orthorhombic Pt1 Sn4 (Ccce, No. 68) | PBEsol | volume of the unit cell (Z = 4): 467.2 Å³
monoclinic C3 Cr2 Nb1 W1 (Cm, No. 8) | HSE06 (remark: doubtful) | unit-cell volume (14 atoms): 150.8 Å³
tetragonal C6 Si5 Ta1 (P-4m2, No. 115) | r2SCAN | cell volume (12 atoms): 131.9 Å³ | volume per atom: 10.99 Å³
Y4GeBiSe2 (Imma) | r2SCAN | cell volume: 846.4 Å³ | number of atoms in the cell: 32 | volume per atom: 26.45 Å³
hexagonal Fe1 Lu6 Pb2 (P-62m, No. 189) | r2SCAN | volume of the conventional unit cell (9 atoms): 233.5 Å³
tetragonal Al1 Ga3 P4 (P-4m2, No. 115) | r2SCAN | conventional cell volume: 162.7 Å³ | number of formula units Z: 1
rock-salt ZrN (Fm-3m) | PBE | cell volume (Z = 4): 96.34 Å³
IrPtSn4 (P4/mmm) | PBEsol | volume of the unit cell: 130.4 Å³ | number of atoms in the cell: 6
BaIr2BAs (I4mm) | PBEsol | cell volume V (10 atoms): 187.9 Å³
orthorhombic S3 Ta1 Te1 (Ama2, No. 40) | PBEsol | cell volume V: 509.2 Å³ | number of formula units Z: 4
monoclinic Cs1 Ga1 I3 Li1 (P2$_{1}$/m, No. 11) | r2SCAN+rVV10 | volume of the unit cell: 493.0 Å³ | number of formula units Z: 2 | volume per atom: 41.08 Å³
tetragonal Bi2 Cs1 Rb1 Zn2 (P4mm, No. 99) | r2SCAN+SOC | conventional cell volume: 211.4 Å³ | number of formula units Z: 1
rhombohedral Cr2 Ta3 (R-3m, No. 166) | OFR2 | conventional cell volume (hexagonal axes, 15 atoms): 227.1 Å³
tetragonal Ge4 Ir3 La2 Zn1 (P-4m2, No. 115) | r2SCAN | cell volume (10 atoms): 190.2 Å³
monoclinic Ba5 O21 Si8 (C2/c, No. 15) | r2SCAN | unit-cell volume (136 atoms): 2134 Å³
tetragonal Au1 Pt1 Ti2 (P4/mmm, No. 123) | PBEsol | cell volume V (4 atoms): 62.63 Å³